compound; symmetry; system; functional; remark; highest optical phonon frequency at Γ [cm⁻¹]
BaSrCl4; R-3m; -; MACE-MPA-0 (machine-learned potential); without LO-TO splitting; 169
Sr4Te3; R-3m; +2% uniaxial strain along [11-20], other dimensions held; DFT-r2SCAN; without LO-TO splitting; 147